First-principles data

r2SCAN+U+rVV10 shifted to the HSE06 gap gives Fr₂LiMoBr₆ (#225) a refractive index extrapolated to infinite wavelength of 1.96, an ε_∞ of 3.85, an optical constant n at 589 nm of 2.03, an Abbe number of 19, a photon energy hν at the 1 per micron onset of direct absorption of 3.53 eV and a calculated E_onset − E_g of 0.55 eV.

r2SCAN+rVV10 shifted to the HSE06 gap predicts that K₃GaSe₃ (#12) has a refractive index extrapolated to infinite wavelength of 2.00, an ε_∞ of 4.00, an optical constant n at 589 nm of 2.09, an optical birefringence (λ → ∞) of 0.086, an optical birefringence at 589 nm of 0.104 and an Abbe number of 15.

r2SCAN shifted to the HSE06 gap gives K₃Ag₂Zr₄F₂₃ (#14) a refractive index extrapolated to infinite wavelength of 1.57, an ε_∞ of 2.46, an optical constant n at 589 nm of 1.59, an optical birefringence (λ → ∞) of 0.080, an optical birefringence at 589 nm of 0.090 and an Abbe number of 34.

r2SCAN+rVV10 shifted to the HSE06 gap gives NaCu₂PaCl₈ (#2) a refractive index extrapolated to infinite wavelength of 1.94, an ε_∞ of 3.78, an optical birefringence (λ → ∞) of 0.358, an optical birefringence at 589 nm of 1.163, a photon energy hν at the 1 per micron onset of direct absorption of 1.94 eV and a calculated E_onset − E_g of 0.01 eV.

r2SCAN shifted to the HSE06 gap predicts that Cs₂AgBiF₆ (#225) has a refractive index extrapolated to infinite wavelength of 1.65, an ε_∞ of 2.73, an optical constant n at 589 nm of 1.68, an Abbe number of 35, a photon energy hν at the 1 per micron onset of direct absorption of 5.17 eV and a calculated E_onset − E_g of 0.86 eV.

r2SCAN+rVV10 shifted to the HSE06 gap gives Rb2CoS2 (Ibam) a refractive index extrapolated to infinite wavelength of 1.91, an ε_∞ of 3.63, an optical constant n at 589 nm of 1.96, an optical birefringence (λ → ∞) of 0.143, an optical birefringence at 589 nm of 0.177 and an Abbe number of 20.

r2SCAN+rVV10 shifted to the HSE06 gap predicts that C6H9CdCl2N3S (P-1) has a refractive index extrapolated to infinite wavelength of 1.80, an ε_∞ of 3.23, an optical constant n at 589 nm of 1.84, an optical birefringence (λ → ∞) of 0.249, an optical birefringence at 589 nm of 0.283 and an Abbe number of 23.

r2SCAN+U shifted to the HSE06 gap predicts that RbVBP₂O₈(OH) (#14) has a refractive index extrapolated to infinite wavelength of 1.61, an ε_∞ of 2.59, an optical constant n at 589 nm of 1.63, an optical birefringence (λ → ∞) of 0.049, an optical birefringence at 589 nm of 0.057 and an Abbe number of 46.

r2SCAN+rVV10 shifted to the HSE06 gap gives Rb₂Ca(SeO₃)₂ (#166) a refractive index extrapolated to infinite wavelength of 1.59, an ε_∞ of 2.53, an optical constant n at 589 nm of 1.61, an optical birefringence (λ → ∞) of 0.114, an optical birefringence at 589 nm of 0.123 and an Abbe number of 40.